DFT results

Calculations on monoclinic calcium cadmium vanadium oxide (CaCdVO<sub>4</sub>) [Cm] with r²SCAN (remark: another spin order may be lower) yield a magnetic moment of 1.00 μB per formula unit.

Calculations on tetragonal yttrium platinum boride (YPt<sub>3</sub>B) [P4mm] with r²SCAN yield a magnetic moment of 0.00 μB per formula unit.